First-principles data

Q: What does rVV10 give for PdNb2Se6 (palladium niobium selenide) (C2/m)?
A: The cell volume is 413.1 Å³, the number of formula units Z is 2 and the volume per atom is 22.95 Å³.